First-principles data

Compound	Space group	Functional	Result
tetragonal AlAuCu2	I4/mmm	r²SCAN	Vzz(Cu) 0.10 ×10²¹ V/m²; quadrupole asymmetry parameter for copper 0.00; Vzz(Al) 0.58 ×10²¹ V/m²; quadrupole asymmetry parameter for aluminum 0.00
monoclinic Eu5O10Se2Cl3	C2/m	r²SCAN	Vzz(Se) -36.7 ×10²¹ V/m²; quadrupole asymmetry parameter for selenium 0.11
orthorhombic CoNb	Pnma	r²SCAN	Vzz(Nb) -5.14 ×10²¹ V/m²; quadrupole asymmetry parameter for niobium 0.36; size of the Nb NMR quadrupolar coupling CQ 39.8 MHz; Nb NQR frequency ν_NQR (highest line) 6.56 MHz; Vzz(Co) 3.88 ×10²¹ V/m²; quadrupole asymmetry parameter for cobalt 0.41
hexagonal V4C2AsS	P-6m2	r²SCAN	Vzz(S) 1.82 ×10²¹ V/m²; quadrupole asymmetry parameter for sulfur 0.00; size of the S NMR quadrupolar coupling CQ 3.05 MHz; S NQR frequency ν_NQR (highest line) 1.52 MHz
tetragonal CuSr2LiN2	P4_2/mnm	r²SCAN	Vzz(Li) -0.68 ×10²¹ V/m²; quadrupole asymmetry parameter for lithium 0.05; size of the Li NMR quadrupolar coupling CQ 0.661 MHz; Li NQR frequency ν_NQR (highest line) 0.331 MHz; Vzz(Sr) -8.77 ×10²¹ V/m²; quadrupole asymmetry parameter for strontium 0.00
triclinic Ru7Ra2O18	P-1	r²SCAN	Vzz(Ra) 9.46 ×10²¹ V/m²; quadrupole asymmetry parameter for radium 0.93
Ag3Zn2In2	P-1	r²SCAN	Vzz(Zn) 3.16 ×10²¹ V/m²; quadrupole asymmetry parameter for zinc 0.41; size of the Zn NMR quadrupolar coupling CQ 9.33 MHz; Zn NQR frequency ν_NQR (highest line) 2.72 MHz; Vzz(In) 13.0 ×10²¹ V/m²; quadrupole asymmetry parameter for indium 0.36
tetragonal CaBa2Te2	P4/mbm	r2SCAN+rVV10	Vzz(Ba) -4.78 ×10²¹ V/m²; quadrupole asymmetry parameter for barium 0.83; size of the Ba NMR quadrupolar coupling CQ 27.3 MHz; Ba NQR frequency ν_NQR (highest line) 15.1 MHz; Vzz(Ca) -2.63 ×10²¹ V/m²; quadrupole asymmetry parameter for calcium 0.00
monoclinic UMn2Na2Se6	C2/m	r2SCAN+rVV10	Vzz(Na) -0.36 ×10²¹ V/m²; quadrupole asymmetry parameter for sodium 0.46; size of the Na NMR quadrupolar coupling CQ 0.901 MHz; Na NQR frequency ν_NQR (highest line) 0.466 MHz; Vzz(Mn) 0.97 ×10²¹ V/m²; quadrupole asymmetry parameter for manganese 0.21
Fr2TlCrF6	Fm-3m	r2SCAN+U	Vzz(Fr) 0.00 ×10²¹ V/m²; Vzz(Tl) 0.00 ×10²¹ V/m²; Vzz(Cr) 0.00 ×10²¹ V/m²; Vzz(F) 8.22 ×10²¹ V/m²; quadrupole asymmetry parameter for fluorine 0.00
rhombohedral Y8SiAs3Te4	R-3m	r2SCAN+rVV10	Vzz(Si) 0.34 ×10²¹ V/m²; quadrupole asymmetry parameter for silicon 0.00; Vzz(As) 0.84 ×10²¹ V/m²; quadrupole asymmetry parameter for arsenic 0.83; size of the As NMR quadrupolar coupling CQ 6.35 MHz; As NQR frequency ν_NQR (highest line) 3.52 MHz
RhPt6Ge	Fmmm	r²SCAN	Vzz(Rh) 6.68 ×10²¹ V/m²; quadrupole asymmetry parameter for rhodium 0.28; Vzz(Ge) 4.48 ×10²¹ V/m²; quadrupole asymmetry parameter for germanium 0.21; size of the Ge NMR quadrupolar coupling CQ 21.2 MHz; Ge NQR frequency ν_NQR (highest line) 3.52 MHz
rhombohedral SnIn6	R-3	r²SCAN	Vzz(In) -6.56 ×10²¹ V/m²; quadrupole asymmetry parameter for indium 0.21; size of the In NMR quadrupolar coupling CQ 122 MHz; In NQR frequency ν_NQR (highest line) 20.3 MHz; Vzz(Sn) -5.10 ×10²¹ V/m²; quadrupole asymmetry parameter for tin 0.00
tetragonal Ga4Ir3MnCa2	P-4m2	r²SCAN	Vzz(Ca) 1.95 ×10²¹ V/m²; quadrupole asymmetry parameter for calcium 0.11; size of the Ca NMR quadrupolar coupling CQ 1.93 MHz; Ca NQR frequency ν_NQR (highest line) 0.413 MHz; Vzz(Mn) 5.36 ×10²¹ V/m²; quadrupole asymmetry parameter for manganese 0.23
triclinic BiLiBO3	P-1	r²SCAN	Vzz(Li) -0.102 ×10²¹ V/m²; quadrupole asymmetry parameter for lithium 0.94; size of the Li NMR quadrupolar coupling CQ 0.098 MHz; Li NQR frequency ν_NQR (highest line) 0.056 MHz; Vzz(Bi) -123 ×10²¹ V/m²; quadrupole asymmetry parameter for bismuth 0.32
Ag2Sb3S6	C2/m	r²SCAN	Vzz(Ag) 2.02 ×10²¹ V/m²; quadrupole asymmetry parameter for silver 0.22
orthorhombic Co2ZrHf2Si3	Cmcm	r²SCAN	Vzz(Hf) 7.68 ×10²¹ V/m²; quadrupole asymmetry parameter for hafnium 0.48; size of the Hf NMR quadrupolar coupling CQ 626 MHz; Hf NQR frequency ν_NQR (highest line) 131 MHz; Vzz(Zr) -4.04 ×10²¹ V/m²; quadrupole asymmetry parameter for zirconium 0.83
monoclinic VLiSi2O6	P2_1/c	r2SCAN+U	Vzz(Li) -0.096 ×10²¹ V/m²; quadrupole asymmetry parameter for lithium 0.55; size of the Li NMR quadrupolar coupling CQ 0.093 MHz; Li NQR frequency ν_NQR (highest line) 0.049 MHz; Vzz(V) -8.26 ×10²¹ V/m²; quadrupole asymmetry parameter for vanadium 0.03
monoclinic CuNi4Mn	P2_1/m	r²SCAN	Vzz(Mn) 0.74 ×10²¹ V/m²; quadrupole asymmetry parameter for manganese 0.70; size of the Mn NMR quadrupolar coupling CQ 5.90 MHz; Mn NQR frequency ν_NQR (highest line) 1.64 MHz; Vzz(Cu) 1.12 ×10²¹ V/m²; quadrupole asymmetry parameter for copper 0.98
orthorhombic Mo2N	Pbcn	r²SCAN	Vzz(Mo) -1.05 ×10²¹ V/m²; quadrupole asymmetry parameter for molybdenum 0.23; size of the Mo NMR quadrupolar coupling CQ 0.557 MHz; Mo NQR frequency ν_NQR (highest line) 0.165 MHz; Vzz(N) 0.70 ×10²¹ V/m²; quadrupole asymmetry parameter for nitrogen 0.92
orthorhombic InCaKTe3	Cmcm	r2SCAN+rVV10	Vzz(K) 0.65 ×10²¹ V/m²; quadrupole asymmetry parameter for potassium 0.27; size of the K NMR quadrupolar coupling CQ 0.952 MHz; K NQR frequency ν_NQR (highest line) 0.482 MHz; Vzz(Ca) 1.77 ×10²¹ V/m²; quadrupole asymmetry parameter for calcium 0.14
monoclinic BiTlRb2	P2_1/m	r2SCAN+rVV10	Vzz(Tl) 68.0 ×10²¹ V/m²; quadrupole asymmetry parameter for thallium 0.25; Vzz(Bi) 19.8 ×10²¹ V/m²; quadrupole asymmetry parameter for bismuth 0.48; size of the Bi NMR quadrupolar coupling CQ 202 MHz; Bi NQR frequency ν_NQR (highest line) 33.1 MHz
orthorhombic CsCN7	P2_12_12_1	r²SCAN	Vzz(Cs) 6.99 ×10²¹ V/m²; quadrupole asymmetry parameter for cesium 0.93; size of the Cs NMR quadrupolar coupling CQ 0.580 MHz; Cs NQR frequency ν_NQR (highest line) 0.113 MHz; Vzz(C) -1.26 ×10²¹ V/m²; quadrupole asymmetry parameter for carbon 0.75
tetragonal In4Mg9	I4/m	r²SCAN	Vzz(In) 3.93 ×10²¹ V/m²; quadrupole asymmetry parameter for indium 0.77; size of the In NMR quadrupolar coupling CQ 73.4 MHz; In NQR frequency ν_NQR (highest line) 11.6 MHz